DFT results

- CoFe₂Pd (Fm3̄m, cubic): DFT (r2SCAN) largest atomic moment 3.24 μB, magnetisation 1.95 T, size of the spin polarisation at Fermi level 79 %, lead of parallel spins over the best other order 145 meV per magnetic atom
- FeHf₆Sb₂ (P6̄2m, hexagonal): DFT (r2SCAN) largest atomic moment 1.67 μB, magnetisation 0.09 T, size of the spin polarisation at Fermi level 26 %, lead of parallel spins over the best other order 7 meV per magnetic atom
- CrK₂S₂ (Cmc2₁, orthorhombic): DFT (PBE) largest atomic moment 3.26 μB, magnetisation 0.00 T, lead of parallel spins over the best other order -4 meV per magnetic atom
- Cu₄O₅ (C2/m, monoclinic): DFT (r2SCAN) largest atomic moment 0.55 μB, magnetisation 0.00 T, size of the spin polarisation at Fermi level 0.0 %
- BBeGd (P6₃/mmc, hexagonal): DFT (r2SCAN) largest atomic moment 7.15 μB, magnetisation 1.97 T, size of the spin polarisation at Fermi level 10 %, lead of parallel spins over the best other order 43 meV per magnetic atom
- marcasite-type NaO₂: DFT (PBE) largest atomic moment 0.32 μB, magnetisation 0.28 T, size of the spin polarisation at Fermi level 100 %, lead of parallel spins over the best other order 12 meV per magnetic atom
- CrNb₂O₆ (P4₂/mnm, tetragonal): DFT (PBE) largest atomic moment 2.32 μB, magnetisation 0.00 T, lead of parallel spins over the best other order -30 meV per magnetic atom
- YMnV2O6 (Pmc21): DFT (r2SCAN) (remark: the magnetic order is undecided) largest atomic moment 4.08 μB, magnetisation 0.00 T, size of the spin polarisation at Fermi level 0.0 %
- hexagonal F₆K₂Mn: r²SCAN+U (remark: the magnetic order is undecided) largest atomic moment 2.50 μB, magnetisation 0.27 T, lead of parallel spins over the best other order 0.0 meV per magnetic atom
- ScHfNiRh5 (P4/mmm): DFT (r2SCAN) (remark: the magnetic order is undecided) largest atomic moment 0.23 μB, magnetisation 0.03 T, size of the spin polarisation at Fermi level 1 %, lead of parallel spins over the best other order 1.8 meV per magnetic atom
- Mn₅Os₄Re (Cmmm, orthorhombic): DFT (r2SCAN) largest atomic moment 3.24 μB, magnetisation 1.23 T, size of the spin polarisation at Fermi level 80 %, lead of parallel spins over the best other order 30 meV per magnetic atom
- GdIIn (P3̄m1, trigonal): r²SCAN+rVV10 largest atomic moment 7.13 μB, magnetisation 0.00 T, lead of parallel spins over the best other order -23 meV per magnetic atom
- Fe₂Mn₃O₈ (C2/m, monoclinic): PBE+U largest atomic moment 3.52 μB, magnetisation 0.00 T, lead of parallel spins over the best other order -146 meV per magnetic atom
- FeNiY (P4/nmm, tetragonal): DFT (PBE) largest atomic moment 2.41 μB, magnetisation 0.52 T, size of the spin polarisation at Fermi level 61 %, lead of parallel spins over the best other order 7 meV per magnetic atom
- antiperovskite CuMn₃N: DFT (PBE) largest atomic moment 2.47 μB, magnetisation 0.00 T, size of the spin polarisation at Fermi level 0.0 %, lead of parallel spins over the best other order -108 meV per magnetic atom; vs lab value: CuMn3N (tetragonal, P4/mmm): ordered moment = 2.85 μB (for Mn, Mn I and II sites, approximate)
- Ba3BiMnF5 (P4/nmm): r²SCAN+U largest atomic moment 4.47 μB, magnetisation 0.00 T, lead of parallel spins over the best other order -212 meV per magnetic atom